When glassy germanium-silicon-tellurium (11 at.% Ge, 29 at.% Si and 60 at.% Te) is calculated with r2SCAN with HSE06's shift (remark: a learned potential made the glass), the refractive index at 1550 nm is 3.107.